Computed values

When Ag1 Co1 Ni2 (space group R-3m) is calculated with PET-OMat-S (machine-learned potential), the conventional cell volume (hexagonal axes, Z = 3) is 151.3 Å³.